Q: What does r2SCAN give for Sr2Pd5Ga3 in Ibam?
A: The cell volume (Z = 4) is 797.6 Å³.

Q: What does PET-MAD-S 1.6 (machine-learned potential) give for VRu2Ga in P4/mmm?
A: The cell volume V (4 atoms) is 53.91 Å³.

Q: What does r2SCAN+SOC give for Hf2NZr in Cmmm, No. 65?
A: The unit cell volume (Z = 2) is 140.9 Å³ and the volume per atom is 17.62 Å³.

Task: estimate the PET-OMAD-S (machine-learned potential) result for AuPt in P4/mmm, No. 123.
Answer: unit cell volume 31.76 Å³ and number of atoms in the cell 2

Q: What does PBEsol give for SnO2 in Fddd?
A: The unit cell volume is 1091 Å³, the number of atoms in the cell is 48 and the volume per atom is 22.73 Å³.

Task: estimate the MACE-MPA-0 (machine-learned potential) result for BiCl6K3 in Fm-3m, No. 225.
Answer: cell volume 1464 Å³ and number of formula units Z 4

Task: estimate the PBEsol result for Li3AsSSe3 in Cm.
Answer: volume of the unit cell (Z = 2) 359.0 Å³

Task: estimate the r2SCAN result for P2Ru2Th in P3221, No. 154.
Answer: unit cell volume (15 atoms) 267.3 Å³